DFT results

Formula & Symmetry & Method & Result \\
\hline
GeS$_2$ & P6$_3$/mmc & rev-vdW-DF2 & unit-cell volume 111.3 Å³; number of atoms in the cell 6; volume per atom 18.55 Å³ \\
BaO & P6$_3$mc & r2SCAN meta-GGA & unit cell volume (8 atoms) 194.8 Å³; volume per atom 24.35 Å³ \\